First-principles data

Task: estimate the HSE result for CsIn3 (No. 119) (-1% uniaxial strain parallel to [001]).
Answer: calculated band-gap energy 0.23 eV